Simulation summary

According to r²SCAN, LaRu2Al2B (space group P4/mmm) has a number of electrons in occupied 3p states per Al atom of 2.0, an aluminum 3p band centre (filled states only, Fermi level at zero) of -2.90 eV, a number of electrons in occupied 2p states per B atom of 2.3 and a boron 2p band centre (filled states only, Fermi level at zero) of -3.71 eV.
According to r²SCAN, Ga<sub>2</sub>ZnLa<sub>4</sub> (space group R-3m) has a number of electrons in occupied 4s states per Ga atom of 1.2, a gallium 4s band centre (filled states only, Fermi level at zero) of -5.79 eV, a number of electrons in occupied 4p states per Ga atom of 2.2 and a gallium 4p band centre (filled states only, Fermi level at zero) of -1.21 eV.
According to r²SCAN, PdRhCoTa (space group Pmmm) has a number of electrons in occupied 4d states per Pd atom of 9.1 and a palladium 4d band centre (filled states only, Fermi level at zero) of -4.19 eV.
At the r2SCAN+rVV10 level, Nb<sub>3</sub>AtBr<sub>7</sub> (space group P3m1) shows a number of electrons in occupied 4d states per Nb atom of 4.0, a Nb 4d-band center vs. VBM (occupied states) of -2.92 eV, a number of electrons in occupied 6p states per At atom of 4.7, an At 6p-band center vs. VBM (occupied states) of -4.03 eV, a number of electrons in occupied 4p states per Br atom of 5.3 and a Br 4p-band center vs. VBM (occupied states) of -4.12 eV.
At the r²SCAN level, Ga<sub>3</sub>Co<sub>13</sub> (space group Amm2) shows a number of electrons in occupied 3d states per Co atom of 7.8, a cobalt 3d band centre (filled states only, Fermi level at zero) of -2.67 eV, a number of electrons in occupied 4s states per Ga atom of 1.2, a gallium 4s band centre (filled states only, Fermi level at zero) of -7.88 eV, a number of electrons in occupied 4p states per Ga atom of 2.7 and a gallium 4p band centre (filled states only, Fermi level at zero) of -4.49 eV.
According to r2SCAN+rVV10, U<sub>2</sub>SrS<sub>6</sub> (space group P-31m) has a number of electrons in occupied 6d states per U atom of 2.6, a number of electrons in occupied 5f states per U atom of 2.8, a U 5f-band center vs. VBM (occupied states) of -0.90 eV, a number of electrons in occupied 3p states per S atom of 4.5 and a S 3p-band center vs. VBM (occupied states) of -1.95 eV.
At the r²SCAN level, Y3GeO5(OH)3 (space group P21/m) shows a number of electrons in occupied 2p states per O atom of 5.0, an O 2p-band center vs. VBM (occupied states) of -2.00 eV, a number of electrons in occupied 1s states per H atom of 0.3 and a H 1s-band center vs. VBM (occupied states) of -5.33 eV.
At the r²SCAN level, PtNi<sub>4</sub>La<sub>2</sub>As<sub>3</sub> (space group P-4m2) shows a number of electrons in occupied 5d states per Pt atom of 9.1, a platinum 5d band centre (filled states only, Fermi level at zero) of -3.28 eV, a number of electrons in occupied 4s states per As atom of 1.6, an arsenic 4s band centre (filled states only, Fermi level at zero) of -11.75 eV, a number of electrons in occupied 4p states per As atom of 3.8 and an arsenic 4p band centre (filled states only, Fermi level at zero) of -4.08 eV.
According to r²SCAN, BeLi<sub>4</sub>Cl<sub>6</sub> (space group Cc) has a number of electrons in occupied 3p states per Cl atom of 5.6 and a Cl 3p-band center vs. VBM (occupied states) of -1.22 eV.
According to r2SCAN+U, FeK<sub>3</sub>As<sub>2</sub>O<sub>6</sub> (space group P-3m1) has a number of electrons in occupied 4p states per As atom of 1.8, an As 4p-band center vs. VBM (occupied states) of -4.01 eV, a number of electrons in occupied 2p states per O atom of 5.1 and an O 2p-band center vs. VBM (occupied states) of -2.86 eV.
At the r2SCAN+U level, FeSb<sub>3</sub>P<sub>6</sub>O<sub>24</sub> (space group R3) shows a number of electrons in occupied 3d states per Fe atom of 5.5, a Fe 3d-band center vs. VBM (occupied states) of -5.21 eV, a number of electrons in occupied 5s states per Sb atom of 0.7, a Sb 5s-band center vs. VBM (occupied states) of -10.32 eV, a number of electrons in occupied 5p states per Sb atom of 1.1 and a Sb 5p-band center vs. VBM (occupied states) of -6.95 eV.
According to r²SCAN, LaCuGaGe2 (space group I-4m2) has a number of electrons in occupied 4p states per Ge atom of 2.9 and a germanium 4p band centre (filled states only, Fermi level at zero) of -3.47 eV.
According to r²SCAN, PtNi<sub>6</sub>Hf<sub>2</sub> (space group C2/m) has a number of electrons in occupied 5d states per Hf atom of 3.1, a hafnium 5d band centre (filled states only, Fermi level at zero) of -2.89 eV, a number of electrons in occupied 3d states per Ni atom of 8.8, a nickel 3d band centre (filled states only, Fermi level at zero) of -1.89 eV, a number of electrons in occupied 5d states per Pt atom of 8.9 and a platinum 5d band centre (filled states only, Fermi level at zero) of -4.65 eV.
At the r²SCAN level, CrPt9Sn2 (space group P4/mmm) shows a number of electrons in occupied 5p states per Sn atom of 2.5 and a tin 5p band centre (filled states only, Fermi level at zero) of -5.36 eV.
At the r²SCAN level, FrCuGaF6 (space group Imma) shows a number of electrons in occupied 3d states per Cu atom of 9.1, a Cu 3d-band center vs. VBM (occupied states) of -2.11 eV, a number of electrons in occupied 4s states per Ga atom of 0.4, a Ga 4s-band center vs. VBM (occupied states) of -7.73 eV, a number of electrons in occupied 4p states per Ga atom of 0.6 and a Ga 4p-band center vs. VBM (occupied states) of -5.72 eV.
According to r²SCAN, Rh4IrZn (space group Pmmm) has a number of electrons in occupied 4d states per Rh atom of 8.3, a rhodium 4d band centre (filled states only, Fermi level at zero) of -2.92 eV, a number of electrons in occupied 5d states per Ir atom of 7.8, an iridium 5d band centre (filled states only, Fermi level at zero) of -3.61 eV, a number of electrons in occupied 3d states per Zn atom of 10 and a zinc 3d band centre (filled states only, Fermi level at zero) of -7.25 eV.
According to r²SCAN, SnScAgS<sub>3</sub> (space group Pnma) has a number of electrons in occupied 3p states per S atom of 4.8 and a S 3p-band center vs. VBM (occupied states) of -2.95 eV.
According to r2SCAN+rVV10, AgBaSbSe<sub>3</sub> (space group C2/c) has a number of electrons in occupied 5p states per Sb atom of 2.7, a number of electrons in occupied 4p states per Se atom of 4.9 and a Se 4p-band center vs. VBM (occupied states) of -2.48 eV.
According to r²SCAN, Co<sub>4</sub>YGe (space group Cmmm) has a number of electrons in occupied 4d states per Y atom of 2.3, an yttrium 4d band centre (filled states only, Fermi level at zero) of -2.79 eV, a number of electrons in occupied 3d states per Co atom of 7.7, a cobalt 3d band centre (filled states only, Fermi level at zero) of -2.92 eV, a number of electrons in occupied 4s states per Ge atom of 1.4 and a germanium 4s band centre (filled states only, Fermi level at zero) of -9.65 eV.
According to r2SCAN+rVV10, PrCe<sub>3</sub>Rb<sub>4</sub>S<sub>8</sub> (space group R-3m) has a number of electrons in occupied 4p states per Rb atom of 6.0, a Rb 4p-band center vs. VBM (occupied states) of -11.79 eV, a number of electrons in occupied 5d states per Ce atom of 1.7, a number of electrons in occupied 4f states per Ce atom of 1.2, a Ce 4f-band center vs. VBM (occupied states) of -0.31 eV and a number of electrons in occupied 5d states per Pr atom of 1.7.
At the r2SCAN+rVV10 level, Sn<sub>2</sub>CdO<sub>2</sub>BrCl (space group Cm) shows a number of electrons in occupied 2p states per O atom of 5.0, an O 2p-band center vs. VBM (occupied states) of -3.71 eV, a number of electrons in occupied 4p states per Br atom of 5.5, a Br 4p-band center vs. VBM (occupied states) of -2.46 eV, a number of electrons in occupied 3p states per Cl atom of 5.6 and a Cl 3p-band center vs. VBM (occupied states) of -2.92 eV.
According to r²SCAN, In<sub>2</sub>Au<sub>8</sub>Cu<sub>3</sub> (space group Cmmm) has a number of electrons in occupied 5p states per In atom of 2.1 and an indium 5p band centre (filled states only, Fermi level at zero) of -3.78 eV.
According to r²SCAN, ScAg<sub>3</sub>F<sub>7</sub> (space group Cm) has a number of electrons in occupied 4d states per Ag atom of 9.7, a silver 4d band centre (filled states only, Fermi level at zero) of -1.61 eV, a number of electrons in occupied 3d states per Sc atom of 1.0, a scandium 3d band centre (filled states only, Fermi level at zero) of -4.55 eV, a number of electrons in occupied 2p states per F atom of 5.6 and a fluorine 2p band centre (filled states only, Fermi level at zero) of -3.98 eV.
According to r2SCAN+rVV10, KPb2YI8 (space group P2/m) has a number of electrons in occupied 5p states per I atom of 5.4 and an I 5p-band center vs. VBM (occupied states) of -1.34 eV.
At the r²SCAN level, GaCu<sub>3</sub> (space group I4/mmm) shows a number of electrons in occupied 3d states per Cu atom of 9.7, a copper 3d band centre (filled states only, Fermi level at zero) of -3.41 eV, a number of electrons in occupied 4s states per Ga atom of 1.3, a gallium 4s band centre (filled states only, Fermi level at zero) of -7.29 eV, a number of electrons in occupied 4p states per Ga atom of 2.9 and a gallium 4p band centre (filled states only, Fermi level at zero) of -4.07 eV.
At the r2SCAN+rVV10 level, ZrCaSb<sub>2</sub> (space group R-3m) shows a number of electrons in occupied 4d states per Zr atom of 2.9, a zirconium 4d band centre (filled states only, Fermi level at zero) of -2.46 eV, a number of electrons in occupied 5s states per Sb atom of 1.7, an antimony 5s band centre (filled states only, Fermi level at zero) of -9.22 eV, a number of electrons in occupied 5p states per Sb atom of 4.2 and an antimony 5p band centre (filled states only, Fermi level at zero) of -2.37 eV.
At the r²SCAN level, Y<sub>8</sub>GeSe<sub>3</sub>S<sub>3</sub> (space group R-3m) shows a number of electrons in occupied 4d states per Y atom of 2.1, a number of electrons in occupied 4s states per Ge atom of 1.3, a germanium 4s band centre (filled states only, Fermi level at zero) of -8.64 eV, a number of electrons in occupied 4p states per Ge atom of 3.2, a germanium 4p band centre (filled states only, Fermi level at zero) of -2.14 eV and a number of electrons in occupied 4p states per Se atom of 4.6.
According to r²SCAN, CoFeP (space group P4/nmm) has a number of electrons in occupied 3d states per Fe atom of 6.7, an iron 3d band centre (filled states only, Fermi level at zero) of -2.93 eV, a number of electrons in occupied 3d states per Co atom of 8.0, a cobalt 3d band centre (filled states only, Fermi level at zero) of -2.44 eV, a number of electrons in occupied 3p states per P atom of 3.8 and a phosphorus 3p band centre (filled states only, Fermi level at zero) of -5.76 eV.
According to r²SCAN, GaPt<sub>12</sub>Hf<sub>3</sub> (space group P4/mmm) has a number of electrons in occupied 4p states per Ga atom of 2.1 and a gallium 4p band centre (filled states only, Fermi level at zero) of -4.95 eV.
At the r²SCAN level, AgCu2TeSe (space group P21/m) shows a number of electrons in occupied 5p states per Te atom of 4.6, a tellurium 5p band centre (filled states only, Fermi level at zero) of -3.36 eV, a number of electrons in occupied 4p states per Se atom of 4.8 and a selenium 4p band centre (filled states only, Fermi level at zero) of -3.36 eV.
At the r²SCAN level, CaScAlSiO6 (space group C2) shows a number of electrons in occupied 3d states per Sc atom of 1.2, a Sc 3d-band center vs. VBM (occupied states) of -2.55 eV, a number of electrons in occupied 3p states per Al atom of 0.7, an Al 3p-band center vs. VBM (occupied states) of -3.26 eV, a number of electrons in occupied 3p states per Si atom of 0.9 and a Si 3p-band center vs. VBM (occupied states) of -4.30 eV.
According to r²SCAN, TlKAs<sub>2</sub>O<sub>7</sub> (space group P1) has a number of electrons in occupied 3p states per K atom of 6.0, a K 3p-band center vs. VBM (occupied states) of -10.99 eV, a number of electrons in occupied 6s states per Tl atom of 0.7, a Tl 6s-band center vs. VBM (occupied states) of -5.33 eV, a number of electrons in occupied 6p states per Tl atom of 0.7 and a Tl 6p-band center vs. VBM (occupied states) of -3.36 eV.